DFT results

Compound  Space group  Case  Method  Remark  Result
CrAlH6  R-3  -  HSE  -  frequency of the lowest Γ-point optical mode (negative values denote imaginary frequencies) 282.3 cm-1
Ho<sub>4</sub>PdGa<sub>12</sub>  Im-3m  -  r²SCAN  -  mean net atomic charge of Ho from Bader analysis 1.45 e; mean net atomic charge of Pd from Bader analysis -0.86 e; mean net atomic charge of Ga from Bader analysis -0.41 e
ordered W<sub>0.75</sub>Mo<sub>0.25</sub>TeSe  P3m1  -  r2SCAN+rVV10 and r2SCAN  signs depend on the cell's orientation  piezoelectric constant e<sub>15</sub> 0.00 C/m2; piezoelectric constant e<sub>22</sub> 0.05 C/m2; piezoelectric constant e<sub>31</sub> 0.00 C/m2; piezoelectric constant e<sub>33</sub> 0.00 C/m2
MoSi2-type Ti2Pd  I4/mmm  at 600 K  r²SCAN  metallic, and in good metals electrons carry most of the heat; by r2SCAN, their part is 47 W/(m K) at 300 K; the lattice part leaves out scattering by electrons, so may be too high  lattice thermal conductivity 4.7 W/(m K); isotopically pure lattice thermal conductivity 4.8 W/(m K); lattice thermal conductivity of a polycrystal with 100 nm grains 3.4 W/(m K); thermal diffusivity due to phonons 1.8 mm²/s; isochoric heat capacity Cv 2.55 MJ/(m³ K); C<sub>v</sub>-weighted anharmonic phonon linewidth as % of frequency 3.5